Calculated properties

## TaWN2 [P-3m1, No. 164]
WC results
atomic volume: 10.4 Å3/atom